First-principles data

Hg₄TeSeS₂ (space group I4̄2m) / HSEsol / unit-cell volume 447.2 Å³ / number of atoms in the cell 16
Ni₂CoMoSi₅ (space group I4̄m2) / PET-OMat-S (machine-learned potential) / volume of the conventional unit cell (Z = 2) 244.3 Å³
AlFeLa₂O₆ (space group R3̄) / PBEsol / cell volume (hexagonal axes, 30 atoms) 323.7 Å³ / volume per atom 10.79 Å³
Sn₃SiGe₂N₈ (space group Pm) / MACE-MPA-0+D3(BJ) (machine-learned potential) / conventional cell volume 199.0 Å³ / number of atoms in the cell 14
InAl4P5 (space group I-4m2) / HSE06 / volume of the conventional unit cell 429.2 Å³ / number of formula units Z 2
MgPt6Ga (space group P4/mmm) / LDA / unit cell volume (Z = 1) 116.8 Å³
RbNaTeSe (space group P3m1) / r²SCAN / unit cell volume 153.5 Å³ / number of formula units Z 1
W₂LuNaO₈ (space group I4̄m2) / r²SCAN / unit cell volume (24 atoms) 341.0 Å³
Ga₄In₄S₃Se₅ (space group Pm) / PBE+D3(BJ) / unit-cell volume (16 atoms) 413.7 Å³
L12 ScIr3 (space group Pm-3m) / r²SCAN / unit cell volume (Z = 1) 60.16 Å³
Be₂Pb₃S₅ (space group R3̄m) / r²SCAN / volume of the unit cell (hexagonal axes) 609.6 Å³ / number of formula units Z 3
Zn₄MgTe₂Se₃ (space group Cm) / rev-vdW-DF2 / unit cell volume 532.4 Å³ / number of formula units Z 2 / volume per atom 26.62 Å³
BiSbAs₂O₈ (space group Pm) / r²SCAN / unit cell volume (12 atoms) 179.4 Å³ / volume per atom 14.95 Å³
V4Cr5 (space group C2/m) / vdW-DF2 / unit cell volume 231.4 Å³ / number of formula units Z 2
Al₄TeSe₂S (space group P3m1) / MACE-MPA-0+D3(BJ) (machine-learned potential) / unit cell volume (8 atoms) 200.2 Å³
In₄B₂P₃Sb₂As (space group Cm) / PBEsol / cell volume V (24 atoms) 503.3 Å³
Ta₂Sr₂O₇ (space group Cmc2₁) / r²SCAN / unit-cell volume 619.5 Å³ / number of formula units Z 4 / volume per atom 14.08 Å³
AlIn₃P₃As (space group Amm2) / PBEsol / volume of the conventional unit cell (16 atoms) 395.2 Å³
InCs₂Sb (space group Amm2) / SCAN+rVV10 / cell volume (Z = 2) 385.3 Å³
Pb₅Si₃ (space group Cm) / rev-vdW-DF2 / volume of the unit cell (16 atoms) 539.2 Å³
YBa₃ (space group P6̄m2) / PBEsol / unit cell volume 187.0 Å³ / number of formula units Z 1
Nb₄B₂SnTe (space group P6̄m2) / MS-PBEl / volume of the unit cell 131.5 Å³ / number of atoms in the cell 8 / volume per atom 16.43 Å³
In₃Sc₂YN₆ (space group Cm) / PBEsol / conventional cell volume (Z = 2) 298.3 Å³ / volume per atom 12.43 Å³
Co₂CaGe₂ (space group I4/mmm) / PET-MAD-S 1.6 (machine-learned potential) / volume of the unit cell 160.2 Å³ / number of formula units Z 2
AgScGe (space group P6̄2m) / PET-MAD-S 1.6 (machine-learned potential) / cell volume (Z = 3) 165.0 Å³ / volume per atom 18.34 Å³
SnIn₂ZnAs₄ (space group I4̄2m) / HSE06 / unit cell volume (16 atoms) 432.0 Å³
In₄Zr₃Sc₅N₄ (space group P3m1) / PBEsol / unit-cell volume 269.6 Å³ / number of atoms in the cell 16
BiAu₃Na₂RbAs (space group R3m) / r²SCAN / conventional cell volume (hexagonal axes) 634.8 Å³ / number of atoms in the cell 24
Zn₃P₂ (space group Pn3̄m) / PW91 / conventional cell volume 188.7 Å³ / number of formula units Z 2
chalcopyrite InCuS₂ / PBE / unit cell volume (16 atoms) 352.6 Å³
NiAs-type CuSn (space group P6₃/mmc) / MACE-MPA-0 (machine-learned potential) / unit cell volume 77.47 Å³ / number of atoms in the cell 4
CdWN2 (space group P63mc) / PET-OMat-S (machine-learned potential) / cell volume 98.11 Å³ / number of formula units Z 2